{"compound": "NiV2O6", "space_group": "Amm2, #38", "method": "r2SCAN+U", "distance to the next valence band of its spin [eV]": 0.03}
{"compound": "AsTeO4Br", "space_group": "P2_1/m, #11", "method": "r2SCAN+rVV10", "density [g/cm³]": 4.76, "energy above competing phases [meV/atom]": 26, "cohesive energy [eV/atom]": 3.68}
{"compound": "Ag2Cu3Al2", "space_group": "C2/m, #12", "system": "-3% strain applied along the [001] axis", "method": "PET-MAD-S 1.6 (machine-learned potential)", "lowest optical phonon at the zone centre (negative if imaginary) [cm⁻¹]": 90.93}
{"compound": "cubic KBr(100) on tetragonal K2PdCl4(001)", "method": "r2SCAN+rVV10 with HSE06 band edges", "valence offset (film less substrate) [eV]": -0.160, "conduction offset (film less substrate) [eV]": 2.31}
{"compound": "Os4AlSi3 (0001) surface", "space_group": "R3, #146", "method": "r2SCAN", "surface energy [J/m2]": 2.37}
{"compound": "CsLu2F8", "space_group": "Cmmm", "method": "r2SCAN", "nearest neighbours (F–F) [Å]": 1.93, "nearest neighbours (Lu–F) [Å]": 2.17, "nearest neighbours (Cs–F) [Å]": 3.03}
{"compound": "SrCuAu", "space_group": "P-6m2, #187", "method": "r2SCAN", "states at Fermi level with spin-orbit coupling [per eV per atom]": 0.40}
{"compound": "Co3O2(TeO3)", "space_group": "P1, #1", "method": "r2SCAN+U+rVV10", "magnetic moment [μB/atom]": 0.09}
{"compound": "CoGe2", "space_group": "Cmce, #64", "method": "r2SCAN", "field gradient Vzz (Co) [×10²¹ V/m²]": -0.68, "field gradient's asymmetry (Co)": 0.22, "quadrupole coupling size (Co) [MHz]": 6.94, "highest NQR line (Co) [MHz]": 1.48}
{"compound": "La4GaBiN", "space_group": "Cmcm, #63", "method": "r2SCAN+rVV10", "plasma frequency [eV]": 1.95, "rms Fermi velocity [×10⁵ m/s]": 2.41, "resistivity times mean free path [×10⁻¹⁶ Ω m²]": 35.1, "lowest plasma frequency [eV]": 1.67, "highest plasma frequency [eV]": 2.33, "resistivity times mean free path along best axis [×10⁻¹⁶ Ω m²]": 26.9}
{"compound": "Sc4GeSe3", "space_group": "I4/mmm, #139", "method": "r2SCAN", "field gradient Vzz (Ge) [×10²¹ V/m²]": -3.26, "field gradient's asymmetry (Ge)": 0.00, "quadrupole coupling size (Ge) [MHz]": 15.5, "highest NQR line (Ge) [MHz]": 2.58}
{"compound": "Lu3YO6", "space_group": "R3, #146", "method": "HSE06", "volume [Å³/atom]": 13.9}
{"compound": "NbMoAs2", "space_group": "Pc, #7", "method": "LDA", "remark": "doubtful: it includes the strain energy of another functional's geometry", "formation energy [eV/atom]": -0.50}
{"compound": "KScMo2O8", "space_group": "P-3m1, #164", "method": "r2SCAN", "elastic constant (C11) [GPa]": 94.4, "elastic constant (C12) [GPa]": 43.0, "elastic constant (C13) [GPa]": 14.8, "elastic constant (C33) [GPa]": 39.0, "elastic constant (C44) [GPa]": 15.1, "elastic constant (C14) [GPa]": 3.0}
{"compound": "Ag2MnAlSe4", "space_group": "I-4, #82", "method": "r2SCAN+rVV10", "elastic constant (C16) [GPa]": -0.4}
{"compound": "CoNiPd2", "space_group": "P4/mmm", "method": "PBEsol+DMFT at 600 K with a fixed double counting, paramagnetic", "paramagnet's gap by DMFT [eV]": 0.0, "largest instantaneous local moment along one axis by DMFT [μB]": 1.98, "paramagnet's largest lasting local moment along one axis by DMFT [μB]": 1.81}